r²SCAN run on Ru4CuGa5 (P4/mmm, tetragonal) finished: D(EF) = 0.59 per eV per atom
r2SCAN+U run on CoV2F9 (C2, monoclinic) finished: D(EF) = 0.16 per eV per atom
r²SCAN run on Hf4Rh5Pt (C2/m) finished: D(EF) = 0.32 per eV per atom
r²SCAN run on Sr2ZnIn8 (P4/mmm, tetragonal) finished: D(EF) = 0.45 per eV per atom
r2SCAN+rVV10 run on BaRhS2 (Cmcm, orthorhombic) finished: D(EF) = 0.46 per eV per atom
r2SCAN+rVV10 run on Ba2N2I (C2/c) finished: D(EF) = 0.34 per eV per atom
r²SCAN run on AgAu5Ge (P4/mmm, tetragonal) finished: D(EF) = 0.28 per eV per atom
r²SCAN run on CuIn4SnS8 (R3m, rhombohedral) finished: D(EF) = 0.18 per eV per atom
r²SCAN run on Cu5ZnGe (C2/c, monoclinic) finished: D(EF) = 0.26 per eV per atom
r²SCAN run on RhPtAl2 (P4/mmm, tetragonal) finished: D(EF) = 0.39 per eV per atom
r²SCAN run on Hf2InB2 (Cmmm, orthorhombic) finished: D(EF) = 0.29 per eV per atom
r²SCAN run on La3Rh4Ge4 (Immm, orthorhombic) finished: D(EF) = 0.48 per eV per atom
r²SCAN run on Y3CoAl (C2/m) finished: D(EF) = 0.67 per eV per atom
r2SCAN+rVV10 run on HgIn4Se3 (Pmn21) finished: D(EF) = 0.013 per eV per atom
r²SCAN run on ScNi6In6 (Immm) finished: D(EF) = 0.53 per eV per atom
r²SCAN run on MgNi6Ga5 (Cmmm, orthorhombic) finished: D(EF) = 0.43 per eV per atom